{"compound": "Mg6OSSi2", "space_group": "C2/m", "method": "vdW-DF2", "remark": "doubtful: it relaxed to a cell whose proportions differ from the given one's by over 8%", "unit cell volume [Å³]": 389.7, "number of atoms in the cell": 20, "volume per atom [Å³]": 19.49}
{"compound": "F6PbPt", "space_group": "R-3", "method": "DFT-r2SCAN", "remark": "doubtful: two programs disagree under PBEsol", "unit cell volume (hexagonal axes) [Å³]": 377.9, "number of atoms in the cell": 24, "volume per atom [Å³]": 15.75}